First-principles data

[r2SCAN+rVV10] AuRuF6 (space group C2/m): mean atomic spin moment of ruthenium including its induced spin density = 3 μB
[r2SCAN] Ir2VAl (space group P4/mmm): mean atomic spin moment of vanadium including its induced spin density = 0.73 μB
[r2SCAN+U+rVV10] Cd2MnBr6 (space group P-31m): mean atomic spin moment of manganese including its induced spin density = 5 μB
[r2SCAN+U] CrP2O6 (space group C2/c): mean atomic spin moment of chromium including its induced spin density = 4 μB
[r2SCAN+rVV10] C16H26Cl2CoN2O2 (space group P-1): mean atomic spin moment of cobalt including its induced spin density = 3 μB
[r2SCAN+U] K2VO(P2O7) (space group P4bm): mean atomic spin moment of vanadium including its induced spin density = 1 μB
[r2SCAN] SrZnPdF6 (space group P312): mean atomic spin moment of palladium including its induced spin density = 2 μB
[r2SCAN+U] SrMgCr(PO4)2 (space group P-1): mean atomic spin moment of chromium including its induced spin density = 4 μB
[r2SCAN+U] FeTaNbO6 (space group P42nm): mean atomic spin moment of iron including its induced spin density = 4 μB
[r2SCAN] FrIrF6 (space group C2/m): mean atomic spin moment of iridium including its induced spin density = 2 μB
[r2SCAN] CaCu3Rh4O12 (space group Im-3): mean atomic spin moment of rhodium including its induced spin density = 0.25 μB
[r2SCAN] HoFeC2 (space group Amm2) (remark: With all its spins parallel, the crystal lies 12 meV per spin above this order in r2SCAN, which is far less than in the model. So its spins don't follow the model, and none of these values can be relied on): mean atomic spin moment of iron including its induced spin density = 1.68 μB
[r2SCAN+U+rVV10] beta-titanium trichloride: mean atomic spin moment of titanium including its induced spin density = 1 μB
[r2SCAN+rVV10] Pb2ReF8 (space group P-1): mean atomic spin moment of rhenium including its induced spin density = 3 μB
[r2SCAN+U] cubic Cr3B7O13Br boracite: mean atomic spin moment of chromium including its induced spin density = 4 μB
[r2SCAN+U] RbMn(SO4)2 (space group C2/m): mean atomic spin moment of manganese including its induced spin density = 4 μB
[r2SCAN] BiCr2TiO8 (space group Cmmm): mean atomic spin moment of chromium including its induced spin density = 2.5 μB
[r2SCAN+U] In2CrSbO8 (space group Cmmm): mean atomic spin moment of chromium including its induced spin density = 1 μB
[r2SCAN+U] CrTiWO6 (space group P42nm): mean atomic spin moment of chromium including its induced spin density = 3 μB, mean atomic spin moment of tungsten including its induced spin density = 1 μB
[r2SCAN] ordered W0.5Mo0.5Mn2 (space group F-43m) (remark: The state that began with all its spins parallel has moments of quite other sizes, and lies 139 meV per spin above this order in r2SCAN, which is far less than in the model. So its spins don't follow the model, and none of these values can be relied on): mean atomic spin moment of manganese including its induced spin density = 2.73 μB
[r2SCAN+U] Na3Ca2WO6 (space group C2/m): mean atomic spin moment of tungsten including its induced spin density = 1 μB
[r2SCAN] K6Co2O5 (space group P42/mnm): mean atomic spin moment of cobalt including its induced spin density = 2.89 μB
[r2SCAN] Ti2PdAl (space group P4/mmm): mean atomic spin moment of titanium including its induced spin density = 0.89 μB
[r2SCAN+U] MgCrF4 (space group C2/c): mean atomic spin moment of chromium including its induced spin density = 4 μB
[r2SCAN] Na2TlMnI6 (space group R3): mean atomic spin moment of manganese including its induced spin density = 4.05 μB
[r2SCAN] thiospinel CoRh2S4: mean atomic spin moment of cobalt including its induced spin density = 2.68 μB
[r2SCAN] Y2RuO6 (space group P21/c): mean atomic spin moment of ruthenium including its induced spin density = 2 μB